Calculated properties

compound & symmetry & case & functional & result \\
\hline
BaCl2 (barium chloride) & Fm-3m & in the unit cell of SrCl2 & GW (G₀W₀@PBE) & computed direct band gap 7.855 eV \\
Cu2AuSn & Pmmn & - & r2SCAN & bulk modulus B 118 GPa \\
wurtzite-derived cadmium germanium nitride & - & - & r2SCAN & low-frequency dielectric constant 11.4 \\
KLiTe & F-43m & - & r2SCAN+rVV10 & ΔHf -1.08 eV/atom \\